First-principles data

Yb2Pt2Pb (space group P4/mbm) / r²SCAN / electronic density of states at the Fermi level N(EF): 1.08 per eV per atom
V2P5O16 (space group P2/c) / r2SCAN+U / electronic density of states at the Fermi level N(EF): 0.16 per eV per atom
Sc5TiAu6 (space group Immm) / r²SCAN / electronic density of states at the Fermi level N(EF): 0.68 per eV per atom
NbRuRhIr (space group Pmmm) / r²SCAN / electronic density of states at the Fermi level N(EF): 0.69 per eV per atom
Y2Sc2Si2C (space group I4/mmm) / r²SCAN / electronic density of states at the Fermi level N(EF): 0.060 per eV per atom
Y2IrPt3Si4 (space group P-4m2) / r²SCAN / electronic density of states at the Fermi level N(EF): 0.37 per eV per atom
HfPd2Zn (space group Fm-3m) / r²SCAN / electronic density of states at the Fermi level N(EF): 0.49 per eV per atom
Ca2MnGe2 (space group C2/m) / r²SCAN / electronic density of states at the Fermi level N(EF): 0.24 per eV per atom
Sc8PdIn3 (space group P63mc) / r²SCAN / electronic density of states at the Fermi level N(EF): 0.49 per eV per atom
Er2Rh3Ge5 (space group C2/c) / r²SCAN / electronic density of states at the Fermi level N(EF): 0.44 per eV per atom
Zr2Fe3Al (space group P63/mmc) / r²SCAN / electronic density of states at the Fermi level N(EF): 0.57 per eV per atom
Ba4PtSi3 (space group Pmm2) / r²SCAN / electronic density of states at the Fermi level N(EF): 0.48 per eV per atom
CrMnGaC (space group R3m) / r²SCAN / electronic density of states at the Fermi level N(EF): 0.29 per eV per atom
LaAu6Al (space group P4/mmm) / r²SCAN / electronic density of states at the Fermi level N(EF): 0.34 per eV per atom
La3Ni7Rh2 (space group R-3m) / r²SCAN / electronic density of states at the Fermi level N(EF): 0.69 per eV per atom
La2PdAgZn4 (space group Amm2) / r²SCAN / electronic density of states at the Fermi level N(EF): 0.47 per eV per atom